First-principles data

Within rVV10, Cl₈Hg₂K₂Pd (space group C2/m, #12) is found to have a bulk modulus of 20 GPa.

AsCaLi (space group Pnma, #62) was studied in the RPA on formation and cohesion (on r²SCAN's orbitals) (remark: from grey As), where its formation energy by the RPA equals -1.18 eV per atom.

Sc2InSi2 (space group P4/mbm) was studied in DFT (r2SCAN) (remark: metallic, and in good metals electrons carry most of the heat), where its bulk over shear modulus equals 1.56, its longitudinal sound speed equals 6.12 km/s, its transverse sound speed equals 3.60 km/s, its mean sound speed equals 3.99 km/s, its Debye temperature equals 448 K and its minimum lattice thermal conductivity equals 1.1 W/(m K).

Within DFT (r2SCAN), ZrTi2GaN (space group P4/mmm) is found to have a theoretical band gap of 0.00 eV.